Computed values

Task: estimate the r2SCAN+D4 result for Sb4As2Te3 [#164].
Answer: total magnetic moment per formula unit 0.00 Bohr magnetons

Q: What does r2SCAN+rVV10 give for GdZnPO [#166]?
A: The net moment per formula unit is 0.00 μB.

Q: What does HSE06 give for double perovskite Ba2MnWO6?
A: The net magnetic moment is 0.00 μB/formula unit.

Q: What does B1WC give for CoP2O6 [#162] (remark: not the ground state)?
A: The magnetic moment is 3.00 μB per formula unit.

Q: What does HSEsol give for RbLuHfO4 [#51]?
A: The net moment per formula unit is 0.00 μB.

Task: estimate the PBE result for LaSn [#139].
Answer: total spin moment per formula unit 0.00 μB

Q: What does LDA give for full-Heusler ScAu2Al?
A: The total spin moment is 0.00 μB/formula unit.

Q: What does r2SCAN+rVV10 give for ScHfMnCo3 [R3m]?
A: The total spin moment per formula unit is 5.33 μB.

Task: estimate the PBE result for K2CO3 [#194].
Answer: magnetic moment 0.00 μB per formula unit

Q: What does r2SCAN give for ZrCu2Zn [#225]?
A: The total spin moment is 0.00 μB per formula unit.

Q: What does r2SCAN give for Mn2VReO6 [#14]?
A: The magnetic moment is 6.0 μB/formula unit.

Q: What does r2SCAN+rVV10 give for BiAuOBr2 [#67]?
A: The magnetic moment per formula unit is 0.00 μB.

Q: What does AM05 give for YMn3Ta3Ge6 [#183] (remark: another spin order may be lower)?
A: The magnetic moment per formula unit is 6.05 μB.

Q: What does r2SCAN give for FeNi4Pt7 [#2]?
A: The total spin moment is 9.27 μB/formula unit.

Task: estimate the r2SCAN result for FeCoNi2 [#25] (remark: another spin order may be lower).
Answer: total spin moment 5.96 μB/formula unit

Task: estimate the r2SCAN result for Ti5Ga2C4 [#166].
Answer: total magnetic moment 0.00 μB/formula unit